| Crystal | Space group | Case | Functional | Result |
|---|---|---|---|---|
| SrAl₂O₄ | P6₃, No. 173 | temp. 300 K | r²SCAN | κL,a 1.4 W m-1 K-1; phonon thermal conductivity along b 1.4 W m-1 K-1; κL,c 2.0 W m-1 K-1 |
| SrZrSi2O7 | P21/c | at 600 K | r²SCAN | κL,a 2.1 W m-1 K-1; phonon thermal conductivity along b 1.7 W m-1 K-1; κL,c 2.1 W m-1 K-1 |
| NiV2O6 | P-1 | at 300 K | r²SCAN+U | κL,a 6.2 W m-1 K-1; phonon thermal conductivity along b 5.5 W m-1 K-1; κL,c 5.9 W m-1 K-1 |
| BaSrZnS₃ | Pnma, No. 62 | temp. 300 K | r²SCAN+rVV10 | κL,a 2.4 W m-1 K-1; phonon thermal conductivity along b 3.2 W m-1 K-1; κL,c 2.0 W m-1 K-1 |
| BaSrTeSe | R3m, No. 160 | temp. 300 K | r²SCAN+rVV10 | phonon thermal conductivity (κph) 5.2 W m-1 K-1; lattice contribution to thermal conductivity in the isotopically pure limit 5.3 W m-1 K-1; polycrystalline lattice thermal conductivity (100 nm grain size) 3.7 W m-1 K-1; lattice thermal diffusivity αL 4.7 mm²/s; CV 1.11 MJ/(m³ K); heat-capacity-weighted relative anharmonic linewidth (% of phonon frequency) 0.96 |
| CuTiO₃ | P1̄, No. 2 | temp. 300 K | r²SCAN | κL,a 10 W m-1 K-1; phonon thermal conductivity along b 10 W m-1 K-1; κL,c 11 W m-1 K-1 |
| TaVO₅ | P4/n, No. 85 | temp. 300 K | r²SCAN | κL,a 6.2 W m-1 K-1; phonon thermal conductivity along b 6.2 W m-1 K-1; κL,c 4.7 W m-1 K-1 |
| CdBeSe₂ | Pna2₁, No. 33 | temp. 600 K | r²SCAN | phonon thermal conductivity (κph) 3.0 W m-1 K-1; lattice contribution to thermal conductivity in the isotopically pure limit 3.0 W m-1 K-1; polycrystalline lattice thermal conductivity (100 nm grain size) 1.6 W m-1 K-1; lattice thermal diffusivity αL 1.6 mm²/s; CV 1.81 MJ/(m³ K); heat-capacity-weighted relative anharmonic linewidth (% of phonon frequency) 2.4 |
| Fe₂ZrO₅ | Cmcm, No. 63 | temp. 600 K | r²SCAN+U | κL,a 3.2 W m-1 K-1; phonon thermal conductivity along b 3.1 W m-1 K-1; κL,c 4.0 W m-1 K-1 |
| orthorhombic Pb₂MgWO₆ | - | temp. 300 K | r²SCAN | phonon thermal conductivity (κph) 1.2 W m-1 K-1; lattice contribution to thermal conductivity in the isotopically pure limit 1.2 W m-1 K-1; polycrystalline lattice thermal conductivity (100 nm grain size) 1.1 W m-1 K-1; lattice thermal diffusivity αL 0.48 mm²/s; CV 2.57 MJ/(m³ K); heat-capacity-weighted relative anharmonic linewidth (% of phonon frequency) 6.3 |
| Zr₂ON₂ | I4/mmm, No. 139 | temp. 300 K | r²SCAN | κL,a 27 W m-1 K-1; phonon thermal conductivity along b 27 W m-1 K-1; κL,c 15 W m-1 K-1 |
| InAlSb₂ | P4̄m2, No. 115 | temp. 300 K | r²SCAN+rVV10 | phonon thermal conductivity (κph) 16 W m-1 K-1; lattice contribution to thermal conductivity in the isotopically pure limit 16 W m-1 K-1; polycrystalline lattice thermal conductivity (100 nm grain size) 6.2 W m-1 K-1; lattice thermal diffusivity αL 13 mm²/s; CV 1.23 MJ/(m³ K); heat-capacity-weighted relative anharmonic linewidth (% of phonon frequency) 0.57 |